* orthorhombic Fe2 Hf1 Rh3 Sn3 Ti2 [Imm2, No. 44]: DFT-r2SCAN volume of the unit cell 365.6 Å³, number of atoms in the cell 22, volume per atom 16.62 Å³
* tetragonal Bi4 Ca2 Mn1 Zr1 [P4̄m2, No. 115]: RPBE unit cell volume (Z = 1) 240.1 Å³, volume per atom 30.01 Å³
* tetragonal Ni3 Sc5 [P4/mmm, No. 123]: PET-OMat-S (machine-learned potential) unit cell volume 147.1 Å³, number of formula units Z 1
* cubic Cl6 Cs2 Ge1 [Fm3̄m, No. 225]: r²SCAN+rVV10 cell volume 1045 Å³, number of atoms in the cell 36, volume per atom 29.02 Å³
* cubic In1 N1 [F4̄3m, No. 216]: DFT (LDA) unit-cell volume (Z = 4) 120.3 Å³
* orthorhombic Ag1 La1 Zn3 [Cmcm, No. 63]: DFT-r2SCAN unit-cell volume (Z = 4) 403.2 Å³, volume per atom 20.16 Å³
* Ta2ReMoP4 [P3m1]: DFT-r2SCAN unit cell volume 119.9 Å³, number of atoms in the cell 8
* tetragonal Br2 Cl4 Rb2 Te1 [I4/mmm, No. 139]: PET-MAD-S 1.6 (machine-learned potential) unit-cell volume (Z = 2) 579.4 Å³
* cubic Cr1 O4 Re1 [P4̄3m, No. 215]: WC unit-cell volume 81.68 Å³, number of formula units Z 1
* triclinic C6 Cl8 O4 [P1̄, No. 2]: r²SCAN+rVV10 cell volume 330.0 Å³, number of formula units Z 1, volume per atom 18.33 Å³
* monoclinic Al6 C9 Mg1 Si4 [P2₁/c, No. 14]: HSEsol unit cell volume (80 atoms) 863.2 Å³, volume per atom 10.79 Å³
* rhombohedral Al6 In1 P2 Sb5 [R3m, No. 160]: DFT (LDA) unit cell volume (hexagonal axes, Z = 3) 1115 Å³
* rhombohedral S1 Te2 Y2 [R3̄m, No. 166]: PBE+D3(BJ) unit cell volume (hexagonal axes, 15 atoms) 433.0 Å³, volume per atom 28.86 Å³
* scheelite-type HfGeO₄: DFT-PBE conventional cell volume 256.0 Å³, number of formula units Z 4
* triclinic Ba2 Ga3 Sr1 [P1̄, No. 2]: PET-OMAD-S (machine-learned potential) cell volume V (Z = 2) 437.3 Å³
* rhombohedral Ca3 Ge1 Si5 [R3, No. 146]: DFT-PBE unit cell volume (hexagonal axes) 594.2 Å³, number of formula units Z 3
* Sc5Pd4Al [P4/mmm]: DFT-r2SCAN unit cell volume (Z = 1) 182.2 Å³, volume per atom 18.22 Å³
* tetragonal Al1 In2 P2 Sb1 [I4̄m2, No. 119]: DFT-PBE cell volume V 326.6 Å³, number of atoms in the cell 12
* gamma′-TiCo₃: SevenNet-0 (machine-learned potential) volume of the unit cell 46.68 Å³, number of formula units Z 1, volume per atom 11.67 Å³
* rhombohedral Mg1 Te1 [R3m, No. 160]: PET-OMat-S (machine-learned potential) unit-cell volume (hexagonal axes, Z = 9) 621.5 Å³, volume per atom 34.53 Å³
* chalcopyrite-type LiPN₂: PET-OMat-S+D3(BJ) (machine-learned potential) unit cell volume (16 atoms) 146.4 Å³
* rhombohedral Ba1 Pd1 Zn2 [R3̄m, No. 166]: MACE-MPA-0 (machine-learned potential) unit cell volume (hexagonal axes) 301.5 Å³, number of atoms in the cell 12, volume per atom 25.13 Å³
* Sn4P5N3 [R3]: DFT-r2SCAN conventional cell volume (hexagonal axes, Z = 3) 610.9 Å³
* Ru3PtNi2 [Pmma]: DFT-r2SCAN volume of the conventional unit cell (12 atoms) 154.7 Å³, volume per atom 12.89 Å³
* KLaPd2 [Pmmn]: DFT-r2SCAN cell volume 225.8 Å³, number of atoms in the cell 8
* cubic Al1 Nb1 O4 [F4̄3m, No. 216]: PET-OMAD-S+D3(BJ) (machine-learned potential) volume of the conventional unit cell 565.7 Å³, number of atoms in the cell 24
* rhombohedral ordered In₀.₅Ga₀.₅N [R3m, No. 160]: optB88-vdW unit cell volume (hexagonal axes) 169.4 Å³, number of atoms in the cell 12, volume per atom 14.12 Å³
* GeSe [P21/m]: optB86b-vdW volume of the conventional unit cell 376.6 Å³, number of atoms in the cell 16
* hexagonal B1 Rh1 [P6₃/mmc, No. 194]: DFT-PBEsol unit cell volume (Z = 2) 40.15 Å³
* tetragonal Cd4 Ga1 Zn1 [P4/mmm, No. 123]: DFT-r2SCAN (remark: doubtful: two programs disagree under PBEsol) cell volume V (6 atoms) 120.2 Å³
* SnS3 [P1]: r²SCAN+rVV10 unit cell volume 966.4 Å³, number of atoms in the cell 40
* tetragonal Ge1 Mn1 Sc1 [P4/nmm, No. 129]: HISS unit cell volume 110.6 Å³, number of formula units Z 2, volume per atom 18.43 Å³